CeCu2Si2 in I4/mmm, No. 139; r2SCAN+rVV10; unit-cell volume (Z = 2): 162.2 Å³; volume per atom: 16.22 Å³
ZrAg5 in Cmmm; PET-OMat-S (machine-learned potential); unit cell volume (Z = 2): 223.7 Å³